First-principles data

formula, space group, method, remark, result
monoclinic FeNiP6, C2/m, DFT-PBE, -, magnetic moment per formula unit 0.00 μB
triclinic CsVAsPS7, P1, DFT-HSE06, another spin order may be lower, net magnetic moment 2.00 μB per formula unit